First-principles data

orthorhombic CaInGa$_6$ intermetallic (No. 25) by r2SCAN → states at the Fermi level per eV per atom of its element (Ca 3d) 0.29, states at the Fermi level per eV per atom of its element (In 5s) 0.11, states at the Fermi level per eV per atom of its element (In 5p) 0.23, states at the Fermi level per eV per atom of its element (Ga 4s) 0.057, states at the Fermi level per eV per atom of its element (Ga 4p) 0.21
tetragonal La$_5$Mg$_4$Ag intermetallic (No. 123) by r2SCAN → states at the Fermi level per eV per atom of its element (La 5d) 1.21, states at the Fermi level per eV per atom of its element (La 4f) 0.11, states at the Fermi level per eV per atom of its element (Ag 4d) 0.058
monoclinic Ti$_2$Ta$_4$C$_3$Sb$_3$ (No. 15) by r2SCAN → states at the Fermi level per eV per atom of its element (Ti 3d) 0.46, states at the Fermi level per eV per atom of its element (Ta 5d) 0.33, states at the Fermi level per eV per atom of its element (C 2p) 0.066, states at the Fermi level per eV per atom of its element (Sb 5s) 0.018, states at the Fermi level per eV per atom of its element (Sb 5p) 0.16
orthorhombic ruthenium germanide Ru$_2$Ge (No. 62) by r2SCAN → states at the Fermi level per eV per atom of its element (Ru 4d) 1.07, states at the Fermi level per eV per atom of its element (Ge 4s) 0.028, states at the Fermi level per eV per atom of its element (Ge 4p) 0.11
orthorhombic NiCu$_5$Zn$_2$ intermetallic (No. 55) by r2SCAN → states at the Fermi level per eV per atom of its element (Ni 3d) 0.67, states at the Fermi level per eV per atom of its element (Cu 3d) 0.12, states at the Fermi level per eV per atom of its element (Zn 3d) 0.007
orthorhombic HfNbV intermetallic (No. 74) by r2SCAN → states at the Fermi level per eV per atom of its element (Hf 5d) 1.23, states at the Fermi level per eV per atom of its element (Nb 4d) 0.91, states at the Fermi level per eV per atom of its element (V 3d) 1.10
tetragonal copper zinc telluride CuZnTe$_2$ (No. 122) by r²SCAN+rVV10 → states at the Fermi level per eV per atom of its element (Cu 3d) 0.56, states at the Fermi level per eV per atom of its element (Zn 3d) 0.024, states at the Fermi level per eV per atom of its element (Te 5s) 0.010, states at the Fermi level per eV per atom of its element (Te 5p) 0.89
tetragonal Y$_3$MgAg$_4$ intermetallic (No. 123) by r2SCAN → states at the Fermi level per eV per atom of its element (Y 4d) 1.08, states at the Fermi level per eV per atom of its element (Ag 4d) 0.059
cubic magnesium scandium selenide MgSc$_5$Se$_8$ (No. 216) by r²SCAN+rVV10 → states at the Fermi level per eV per atom of its element (Sc 3d) 1.00, states at the Fermi level per eV per atom of its element (Se 4p) 0.035
tetragonal lanthanum titanium arsenide LaTiAs (No. 129) by r2SCAN → states at the Fermi level per eV per atom of its element (La 5d) 0.29, states at the Fermi level per eV per atom of its element (La 4f) 0.051, states at the Fermi level per eV per atom of its element (Ti 3d) 0.95, states at the Fermi level per eV per atom of its element (As 4s) 0.004, states at the Fermi level per eV per atom of its element (As 4p) 0.059
orthorhombic yttrium telluride YTe$_3$ (No. 63) by r²SCAN+rVV10 → states at the Fermi level per eV per atom of its element (Y 4d) 0.037, states at the Fermi level per eV per atom of its element (Te 5s) 0.017, states at the Fermi level per eV per atom of its element (Te 5p) 0.23
orthorhombic Sc$_{12}$Ni$_5$Al intermetallic (No. 71) by r2SCAN → states at the Fermi level per eV per atom of its element (Sc 3d) 0.92, states at the Fermi level per eV per atom of its element (Ni 3d) 0.39, states at the Fermi level per eV per atom of its element (Al 3p) 0.36